Computed values

[PBEsol] HfZrRh4 (F-43m): electronic DOS in a window of about ±0.2 eV centered on the Fermi energy = 1.011 states/eV per atom
[PBEsol] NbFe2 (Fd-3m), ISPIN = 1: electronic DOS in a window of about ±0.2 eV centered on the Fermi energy = 1.494 states/eV per atom, energy relative to the ferromagnetically initialized state = 26.52 meV per Fe atom
[PBEsol] (010) Ca2GaSi surface (Amm2), film thickness 13.2 Å: electronic DOS in a window of about ±0.2 eV centered on the Fermi energy = 0.479 states/eV per atom
[PBEsol] TiWSi (P4/nmm), lattice fixed to that of TiVSi: electronic DOS in a window of about ±0.2 eV centered on the Fermi energy = 0.514 states/eV per atom